Simulation summary

orthorhombic Ta5V in No. 65 by r2SCAN meta-GGA -> unit cell volume (12 atoms) 207.9 Å³
tetragonal SrRhCuP2 in No. 129 by r2SCAN meta-GGA -> unit cell volume (10 atoms) 180.6 Å³
orthorhombic ZrTa4Mo in No. 38 by DFT (PBEsol) -> unit cell volume (Z = 2) 213.6 Å³, volume per atom 17.80 Å³
cubic BaSr3O4 in No. 221 by DFT-LDA -> unit cell volume (8 atoms) 138.8 Å³
hexagonal Hf9Re3PtSi in No. 194 by DFT-LDA -> unit cell volume (Z = 2) 518.0 Å³
tetragonal Ti2AsF in No. 99 by r2SCAN+rVV10 -> unit cell volume (12 atoms) 196.0 Å³, volume per atom 16.33 Å³
CsCuMnBr6 in P1 by r2SCAN+U+rVV10 -> unit cell volume 269.0 Å³, number of atoms in the cell 9
orthorhombic ScZr2N2 in No. 71 by MACE-MPA-0 (machine-learned potential) -> unit cell volume 144.5 Å³, number of formula units Z 2, volume per atom 14.45 Å³